MS0 gives KNa5H4F2 (Cmmm) a unit-cell volume (24 atoms) of 351.1 Å³ and a volume per atom of 14.63 Å³.

DFT-PBEsol gives Ti₂CrN (R-3m, #166) a unit-cell volume (hexagonal axes) of 142.4 Å³, a number of atoms in the cell of 12 and a volume per atom of 11.87 Å³.

DFT (r2SCAN) predicts that Ba₄Cu₃TeO₁₂ (C2/m, #12) has a unit-cell volume (Z = 2) of 536.8 Å³.

DFT-PBEsol gives K4LiAg3Se4 (I-42m) a unit-cell volume of 596.6 Å³, a number of atoms in the cell of 24 and a volume per atom of 24.86 Å³.

DFT (r2SCAN) gives rock-salt hafnium(III) nitride a unit-cell volume (8 atoms) of 91.80 Å³.

PET-OMat-S (machine-learned potential) gives MnPb (P2₁3, #198) a unit-cell volume of 171.0 Å³, a number of formula units Z of 4 and a volume per atom of 21.38 Å³.

DFT-PBEsol predicts that SbBN₂ (P-4m2, #115) has a unit-cell volume of 41.29 Å³, a number of formula units Z of 1 and a volume per atom of 10.32 Å³.

r2SCAN+rVV10 gives PAt3O4 (Fdd2) a unit-cell volume (64 atoms) of 1771 Å³ and a volume per atom of 27.67 Å³.

WC predicts that CaMg₂P₂O₈ (P-3, #147) has a unit-cell volume of 174.9 Å³, a number of atoms in the cell of 13 and a volume per atom of 13.45 Å³.

DFT (r2SCAN) predicts that NaSi₅N₇ (P6₃mc, #186) has a unit-cell volume (26 atoms) of 250.9 Å³.

optB88-vdW predicts that hafnium(IV) chloride (P2/c, #13) has a unit-cell volume (10 atoms) of 258.2 Å³ and a volume per atom of 25.82 Å³.

r2SCAN+U predicts that Zn₂Ti₂O₅ (Pm, #6) has a unit-cell volume (Z = 8) of 823.7 Å³.